crystal, space group, case, theory, remark, result, measured
PbO2, I41/amd, +1.5% biaxial strain in the (100) plane, GGA-PBEsol, -, lowest optical phonon frequency at Γ (imaginary shown as negative) 79.37 cm⁻¹, -
scheelite-type HfO4Si, -, p-type transport, r²SCAN+SOC, -, thermopower S with 1e+18 carriers/cm³ at 900 K 853 μV/K; thermopower S with 1e+19 carriers/cm³ at 900 K 655 μV/K; thermopower S with 1e+20 carriers/cm³ at 900 K 456 μV/K; thermopower S with 1e+21 carriers/cm³ at 900 K 261 μV/K, -
L12 MnPt3, Pm-3m, -, r²SCAN, -, pressure coefficient dω/dp of the highest optical phonon 2.3 cm-1/GPa; Grüneisen parameter γi of the highest-wavenumber mode 2.53; minimum mode Grüneisen parameter γ_min (ω ≥ 50 cm-1) 2.5; incompressibility 227 GPa, -
O3W, No. 113, (001) in-plane biaxial strain of -1.5%, MACE-MPA-0 (machine-learned potential), -, lowest optical phonon frequency at Γ (imaginary shown as negative) -100.5 cm⁻¹, -
CaMg7Al5, Imm2, -, r²SCAN, -, electronic density of states at the Fermi level N(EF) 0.37 per eV per atom, -
CuMg3PdY3Zn, No. 174, -, r²SCAN, -, energy below which phonons contribute half of the electrical resistivity at 77 K 11 meV, -
Al2Cu3RhTi2, No. 156, -, r²SCAN, -, crystal density 6.451 g/cc; mean nearest-neighbor separation 2.499 Å; a 4.122 Å; unit-cell edge length c 7.754 Å; average Ti-site bond length (14 nearest neighbors) 2.844 Å, -
Fe38O39, P-1, -, r²SCAN+U, -, max. atomic moment 3.91 μ_B; μ0M 0.00 T; energy of the lowest non-ferromagnetic order relative to the ferromagnetic state -35 meV per magnetic atom, -
CuIrTi2, No. 123, -, r²SCAN, -, lightness in the CIE L*a*b* color space 75; CIELAB a* 2; CIE 1976 b* coordinate 5; CIELAB chroma C* 5, -
AlGaTi, No. 141, -, r²SCAN, -, volume 16 Å³ per atom, -
AgAuBa4O6, No. 63, silver vacancy defect (Vac_{Ag}), r²SCAN with HSE06 band edges, further charges may be stable, PL band width W(300 K) for electron capture by the 0 state 0.46 eV, -
zircon-type LuO4V, No. 141, under uniaxial strain of +1.2% in the [001] direction, r²SCAN, -, avg. transverse strain εT -0.341 %, -
DyGe2Pt2(100) slab, No. 129, "DyGe2Pt2-terminated, with DyGe2Pt2 beneath", r²SCAN, -, outward relaxation of surface Dy atoms relative to the slab center -0.37 Å, -
MoO2S2Tl2, No. 15, -, HSE12s, -, lowest optical phonon frequency at Γ (imaginary shown as negative) 21.39 cm⁻¹, -
RbAgUS3, Cmcm, -, HSE, -, theoretical band gap 2.4 eV, -
full-Heusler AuBiSr2(110) slab, -, 11.1 Å slab, HSE12s, -, surface ionisation energy 3.2 eV, -
In6Sn2Zn, No. 12, -, r²SCAN, -, ΔEf 0.1 eV per atom, -
stannite BeCu2S4Sn, -, "interstitial hydrogen atom (H_{i}), growth conditions giving the lowest defect formation energy", r²SCAN with HSE06 band edges, further charges may be stable, ΔEf(q = +1) with the Fermi energy at the VBM 1.05 eV; ΔEf(q = -1) with the Fermi energy at the VBM 2.85 eV, -
La2O5Sr2, No. 64, negative charge carriers (e⁻), HSE06+SOC, -, highest power factor normalised by the relaxation time at 300 K 6.1 ×10¹⁰ W/(m K² s); highest power factor normalised by the relaxation time at 600 K 15 ×10¹⁰ W/(m K² s); highest power factor normalised by the relaxation time at 900 K 23 ×10¹⁰ W/(m K² s), -
RuSSe, No. 43, -, r²SCAN, -, EFG tensor eigenvalue Vzz for S 13.9 ×10²¹ V/m²; EFG asymmetry (S) 0.18; modulus of the sulfur nuclear quadrupole coupling e²Qq/h 23.3 MHz; S NQR frequency ν_NQR (highest line) 11.7 MHz, -
Bi2O6SnZn, No. 146, -, r²SCAN+D3(BJ)-ATM, -, electron effective mass 0.85 m_e, -
NiO4Te, No. 14, -, r²SCAN+U, -, electron density-of-states effective mass 0.42 m_e; electron effective density of states (Nc) at 300 K 6.8e+18 cm^-3; energy separation to the next conduction band of the same spin 1.05 eV; hole effective mass 6.6 m_e; density of states effective mass of holes 13 m_e; valence-band effective DOS at 300 K 1.2e+21 cm^-3, -
Y2Pt3AuSi4, P-4m2, -, r²SCAN, -, shear modulus G 54.7 GPa; Young modulus 147 GPa; lateral contraction ratio ν 0.35; crystal density 10.2 g/cc; incompressibility K 159 GPa; universal elastic anisotropy (AU) 0.34, -
hcp Ag(10-11) slab, No. 194, -, r²SCAN, -, electron work function 4.2 eV, "Ag (phase not stated): work function 4.5 eV (approximate value, before Cs deposition)"
SrRu2Si2, I4/mmm, -, r²SCAN, -, plasma frequency 2.96 eV; √⟨v_F²⟩ 4.16 ×10⁵ m/s; bulk resistivity × electron mean free path 25.4 ×10⁻¹⁶ Ω m²; smallest intraband plasma frequency 2.64 eV; maximum plasma energy ħω_p 3.11 eV; product of bulk resistivity and mean free path (ρ0λ) along the optimal axis 22.9 ×10⁻¹⁶ Ω m², -
FeSn2O2Cl2, C2/m, -, r²SCAN+U+rVV10, -, C44 14.0 GPa; C55 12.2 GPa; C66 34.0 GPa; C15 -0.9 GPa; C25 -2.6 GPa; C35 -1.8 GPa, -
AsO6Sb3, No. 7, -, "r²SCAN+rVV10 with the gap of HSE06, with independent particles", -, Im(ñ) of the film at 193 nm 1.23; film refractive index at 193 nm 2.40, -
Ta2Ga, I4/mmm, -, GGA-PBEsol, -, volume 17 Å³ per atom, -
Ba3O13V4, No. 15, p-type transport, HSE06+SOC, "The holes are so heavy that they may hop rather than move in bands, which the calculation assumes", highest power factor normalised by the relaxation time at 300 K 9.5 ×10¹⁰ W/(m K² s); highest power factor normalised by the relaxation time at 600 K 8.1 ×10¹⁰ W/(m K² s); highest power factor normalised by the relaxation time at 900 K 7.2 ×10¹⁰ W/(m K² s), -
Ba2CaTe3(10-10) slab, No. 164, "terminated by Te (out of BaTe), with Ba (out of BaTe) and CaTe beneath, from the bulk band edges", r²SCAN+rVV10, -, surface ionisation energy 5.8 eV, -
B13Li3N13(101) slab, No. 6, -, r²SCAN+rVV10, -, surface formation energy 0.3 J m⁻², -
BeF4H4LiN, No. 33, -, r²SCAN, -, maximum longitudinal piezoelectric coefficient e33* 0.35 C/m²; piezoelectric coefficient d33 maximized over crystal orientation 9.7 pC/N; maximum shear piezoelectric response d_shear 17.7 pC/N; hydrostatic piezoelectric strain coefficient (magnitude) 6.2 pC/N; maximum longitudinal piezoelectric voltage coefficient g33* 182 mV m/N; largest squared electromechanical coupling coefficient for thickness vibration 4.4 %, -